At the DFT (r2SCAN) level, EuRuGe (P4/nmm) shows a volume of the unit cell (6 atoms) of 128.8 Å³.